| formula | space group | case | theory | remark | result | experiment |
|---|---|---|---|---|---|---|
| KAlSe₂ | I4̄2d | - | DFT-LDA | - | cell volume per atom 27 Å³/atom | - |
| Y₃VO₅(OH)₃ | P2₁/m | - | r2SCAN+U | - | effective electron mass at 7° to the c direction 3.5 m_e; b-axis electron effective mass 7.1 m_e; conduction-band effective mass 7° off the bc-plane normal 8.7 m_e | - |
| CsSrMnCl₆ | C2 | - | r2SCAN+U+rVV10 | - | on-site magnetic moment m_Mn 3.77 μB | - |
| Pt₂RhO₆ | C2/m | - | r2SCAN+rVV10 | - | atomization energy per atom with SOC 4.44 eV atom⁻¹ | - |
| orthorhombic BaAg₂(011) on top of orthorhombic Ca₂SnO₄(010) | - | - | r2SCAN+rVV10 with HSE06 band edges | this method failed a lab check: a barrier's change between two metals on one substrate | Schottky barrier height for electrons 1.01 eV; Schottky barrier height for holes 3.47 eV | - |
| V₃Ni₁₃Cu₂ | Cmmm | - | HSE | - | calculated E_gap 0.0 eV | - |
| ordered In₀.₅Ga₀.₅P₀.₁₂₅Sb₀.₈₇₅ | Pm | Ge replacing Ga (GeGa) (site 1 of 4), 1 in 8 | OFR2 | doubtful: it includes the strain energy of another functional's geometry | substitution energy 1.0 eV | - |
| YPtSn | F4̄3m | - | r²SCAN | - | formation energy per atom -1.1 eV atom⁻¹ | - |
| LuTaO4 | I41/a | interstitial Lu | r2SCAN with HSE06 band edges | - | zero-phonon line for hole capture in charge state +2 4.19 eV; Franck–Condon shift for hole capture at charge +2 0.69 eV; avg. phonon energy (h⁺ capture at q = +2) 56 meV; classical hole capture barrier from the configuration coordinate diagram (initial charge +2) 4.47 eV; peak emission energy Eem for hole capture at charge +2 (if radiative) 3.50 eV; emission FWHM at 300 K for hole capture in charge state +2 0.52 eV | - |
| Ti₂TaAl₃ | Cmmm | - | r²SCAN | - | bandwidth of hyperbolic dispersion 0.00 eV; avg. Im ε_inter for λ from 800 to 2500 nm 30 | - |
| ordered CuIn₀.₅Al₀.₅Se₂ | I4̄ | - | r²SCAN | without LO-TO splitting | ω_max(Γ) 343 cm^-1 | - |
| D03 Fe₃Ga | - | - | GGA-PBEsol | - | spin magnetic moment of Fe 2.39 μB | ordered moment = 2.18 μB (for Fe, 298 K, site D) |